Calculated properties

According to r²SCAN, Mg6NiCoO8 (P4/mmm) has a mean Ni spin magnetic moment including the spin polarization it induces of 1.81 μB and a mean Co spin magnetic moment including the spin polarization it induces of 2.84 μB.
At the a hydrogen-like model (on r²SCAN's band mass) level, hydrogen in an interstitial position (H(i)) in YZnAsO (R-3m, #166) (remark: a hydrogen-like estimate) shows an EA − EV of 0.02 eV and a deepest defect transition level, from the nearer of the VBM and CBM of 0.02 eV.
According to r²SCAN, Mg2Rh3Sb (P-3m1) has a real part of the dielectric constant at a wavelength of 633 nm of 2.6 and an absorptive part ε2 of the complex permittivity for 633 nm light of 18.
At the r²SCAN level, MgPd6Ag2 (P42/mnm, #136) shows an unscreened free-carrier plasma energy ħω_p of 4.72 eV, a smallest principal Drude plasma energy ħω_p of 4.64 eV, a localized surface plasmon resonance quality factor −ε1/ε2 at 633 nm of 0.54, a solar absorptance of an opaque sample of 33 %, a visible light transmittance of a 10 nm film of 28 % and a width of the energy range where the principal components of Re ε differ in sign of 0.00 eV.